Computed values

[DFT (r2SCAN)] ScIn₃O₃ [R3̄]: mass per unit volume = 5.30 g/cm^3, ΔE vs. competing phases = 173 meV per atom, atomization energy per atom = 4.69 eV per atom, DOS at the Fermi level = 0.10 per eV per atom
[DFT (r2SCAN)] Ca₂Au₃Ga₄Sb [P4̄m2]: mass per unit volume = 8.40 g/cm^3
[r2SCAN+rVV10] CeHg₂I₈ [C2/m]: enthalpy of formation = -0.71 eV per atom
[r2SCAN+U] Li₄Co₃Sn₃Nb₂O₁₆ [Cm] (remark: without LO-TO splitting): highest phonon wavenumber at q = 0 (without LO–TO splitting) = 790 cm^-1
[DFT (r2SCAN)] Cd₄ZnS₅ [R3m], at 300 kelvin: cubic anharmonic force as a percentage of the harmonic force at classical thermal displacements = 23, percentage share of four-phonon interactions in the scattering of heat-conducting phonons = 28, percentage contribution of tunneling to thermal conductivity = 2
[DFT (r2SCAN)] Y₂Cr₃O₁₂ (yttrium chromate(VI)) [Fddd]: εs = 9.7
[r2SCAN+rVV10] Si (110) [Fd3̄m]/AgAlS₂ (110) [I4̄2d]: separation work = 1.48 J/m2, shortest film–substrate distance = 2.17 Å, interface dipole barrier = 0.323 eV
[r2SCAN+U] ZnFe4F12 [C2/m]: total magnetic moment per atom = 0.00 μ_B/atom
[Ziman's formula (on r2SCAN's electron-phonon coupling, with PBEsol's spin-orbit correction)] ThScSn [P6₃/mmc]: phonon-limited TCR at 300 K (r2SCAN, including any SOC correction) = 0.349 % per K
[rVV10] CdI2-type zirconium ditelluride, uniaxial [11̄00] strain of +4.5%: calculated band gap = 0.00 eV
[DFT (r2SCAN)] NaGeSbO₅ [C2/c]: ωLO,max = 890 cm^-1
[r2SCAN+U shifted to the HSE06 gap] RbFeIrO₆ [C2]: calculated absorption onset relative to the band gap = 0.07 eV, photon energy at which the direct absorption coefficient reaches 10 μm⁻¹ = 1.91 eV, absorption coefficient at 589 nm from direct transitions = 18 per μm, η_max of an ideal 0.5 μm thick solar cell (direct transitions only) = 27.1 %
[DFT (r2SCAN)] rock-salt yttrium mononitride: explicit (electron-phonon) part of the temperature derivative of the energy gap at 300 K = 0.22 meV/K, zero-point vibrational correction to the bandgap without lattice expansion = -52 meV, phonon-induced band gap shift at 300 K (fixed lattice, including zero-point motion) = -3 meV
[r2SCAN+rVV10] Rb₃YAs₂S₈ [P2₁]: ΔE_hull = 0.0 meV per atom, atomization energy per atom = 3.78 eV per atom, mass per unit volume = 3.25 g/cm^3
[optB86b-vdW] ZrVSn [I4/mmm]: enthalpy of formation = -0.30 eV per atom
[rVV10] TaNbSn [I4mm]: enthalpy of formation = -0.03 eV per atom